DFT results

According to r2SCAN+rVV10 with dielectric-dependent hybrid r2SCAN band edges, I-42d ZnSnP2(100) on F-43m ZnS(100), fit 2 (remark: not checked against measurements) has a valence-band edge of the film above that of the substrate of 1.86 eV and a conduction-band edge of the film above that of the substrate of -0.32 eV.
According to HSE06 hybrid DFT, Sn(PO4)Cl (C2/c) has a theoretical direct band gap of 4.63 eV.
According to r2SCAN meta-GGA, the (0001) facet of SrPdTeO$_{6}$ (P312, #149) (terminated by a half-occupied layer of Sr over 3 O, from the bulk band edges) has a CBM depth below vacuum of 2.04 eV.
According to r2SCAN+rVV10 with HSE06 band edges, a bilayer with BiOI on top of HfS$_{2}$ (remark: this method failed a lab check: barrier for holes) has a valence-band edge of the bottom layer above that of the top layer of -0.074 eV.
At the r2SCAN+rVV10 level, CsNdCdTe$_{3}$ (Cmcm, #63) (at 300 K) shows a frequency at 50% cumulative lattice thermal conductivity for 100 nm grains of 33 cm-1 and a frequency at 90% cumulative lattice thermal conductivity for 100 nm grains of 89 cm-1.
According to r2SCAN+rVV10, C$_{14}$H$_{12}$ClNO$_{3}$ (P$\bar{1}$, #2) has a V$_{zz}$ at the N nucleus of 4.78 ×10²¹ V/m², an EFG asymmetry parameter η at the N site of 0.85, a magnitude of e²qQ/h at the N site of 2.36 MHz, a highest zero-field quadrupole resonance frequency of the N nuclei of 2.28 MHz, a V$_{zz}$ at the Cl nucleus of 34.6 ×10²¹ V/m² and an EFG asymmetry parameter η at the Cl site of 0.12.
At the r2SCAN meta-GGA level, AgMnIO$_{6}$ (P312, #149) shows an I–O nearest-neighbor distance of 1.90 Å, a Mn–O nearest-neighbor distance of 1.91 Å and an Ag–O nearest-neighbor distance of 2.43 Å.
According to HSE06+SOC, BeSnSb$_{2}$ (I$\bar{4}$2d, #122) has an undoped Seebeck coefficient at 300 K in the density-of-states scattering model of 343 μV/K, an undoped Seebeck coefficient at 600 K in the density-of-states scattering model of 123 μV/K and an undoped Seebeck coefficient at 900 K in the density-of-states scattering model of 79 μV/K.